Calculated properties

## ordered Rb0.75K0.25GaO2 (P212121, orthorhombic), temperature: 200
Boltzmann equation in r²SCAN+rVV10 results
isotropic average of the lattice thermal conductivity tensor at 200 K (Boltzmann transport, r2SCAN meta-GGA): 1.23 W/mK
⟨Γ/ω⟩ (phonon BTE, r2SCAN, 200 K): 3.66 %
off-diagonal share of the lattice thermal conductivity at 200 K from r2SCAN Boltzmann transport: 46.72 %